We ran TASK on Al2ZnSe2S2 (P-4) and found that its mh* (harmonic average over directions) is 1.066 m_e. We ran r2SCAN on Rh3ZnO6 (Cmmm) and found that its 3d-projected local density of states at the Fermi level per eV per zinc atom is 0.053, its 4d-projected local density of states at the Fermi level per eV per rhodium atom is 0.91 and its 2p-projected local density of states at the Fermi level per eV per oxygen atom is 0.30. We ran r2SCAN+U shifted to the HSE06 gap on Mn2ZnBa6Cl6F12 (P-3) and found that its photon energy at which the direct absorption coefficient reaches 1 μm⁻¹ is 6.43 eV, its theoretical absorption edge offset above Eg is 1.15 eV, its photon energy at which the direct absorption coefficient reaches 10 μm⁻¹ is 7.08 eV, its direct optical absorption coefficient α at λ = 589 nm is 0.00 per μm and its ideal PCE at 0.5 μm absorber thickness (direct transitions only) is 0.0 %. When TiCu4GeSe6 (Cm) is calculated with PBEsol, the cell volume per atom is 21.1 Å³ per atom.